Simulation summary

With r2SCAN50, we obtain for K2SnWO6 (space group Fm-3m) a unit-cell volume of 486.7 Å³ and a number of atoms in the cell of 40.

With HSE06 hybrid DFT, we obtain for CdSnS2 (space group P4/mmm) a unit-cell volume (4 atoms) of 89.07 Å³ and a volume per atom of 22.27 Å³.

With r2SCAN+rVV10, we obtain for Pt4CuAg3 (space group P2/m) a unit cell volume (Z = 1) of 121.7 Å³.

With r2SCAN meta-GGA, we obtain for GeSi2O6 (space group P2_12_12_1) a cell volume V of 1095 Å³ and a number of formula units Z of 8.

Calculations on TaPtCuAl (space group F-43m) with MACE-MPA-0 (machine-learned potential) yield a cell volume V (16 atoms) of 239.7 Å³.

Calculations on SrZnSi (space group P-6m2) with r2SCAN meta-GGA yield a conventional cell volume of 71.82 Å³, a number of formula units Z of 1 and a volume per atom of 23.94 Å³.

With GGA-PBEsol, we obtain for ZrTa2Mo2C5 (space group C2/m) a conventional cell volume of 220.7 Å³ and a number of atoms in the cell of 20.

Calculations on Pb2ZrTiO6 (space group P4mm) with CHGNet 0.3.0 (machine-learned potential) (remark: doubtful: it relaxed to a cell whose proportions differ from the given one's by over 8%) yield a conventional cell volume (10 atoms) of 145.7 Å³.

With SevenNet-0 (machine-learned potential), we obtain for Ru2PtPd (space group P4/mmm) a cell volume V (4 atoms) of 58.82 Å³.

With HSE06 hybrid DFT, we obtain for Zr3Co4Ge4 (space group Immm) a volume of the conventional unit cell of 321.7 Å³ and a number of atoms in the cell of 22.

With r2SCAN+rVV10, we obtain for hexagonal lanthanum oxysulphide a unit cell volume of 98.30 Å³ and a number of formula units Z of 1.

With PET-OMAD-S (machine-learned potential), we obtain for SrCa2Zn2Ga2 (space group R-3m) a cell volume V (hexagonal axes, Z = 3) of 521.4 Å³.